compound & space group & method & largest on-site spin moment (sphere-integrated) [μ_B] \\
\hline
BaMnFeAs2 & I-4m2 & r2SCAN & 3.65 \\